Compound  Space group  Theory  Remark  Energy of mixing from Ca3MgO4 and Sr3MgO4 in the Cmmm structure [meV/atom]
SrCa2MgO4  Cmmm  WC  doubtful: it includes the strain energy of another functional's geometry  -4.086